Simulation summary

Nitrogen in an interstitial position in Na<sub>2</sub>CdGe<sub>2</sub>Se<sub>6</sub> (Cc) was studied in r2SCAN+rVV10, where its ΔV<sub>rel</sub>(N_i) equals 7.8 Å3 and its ΔM<sub>tot</sub> of the cell on adding one N atom equals 1 μB.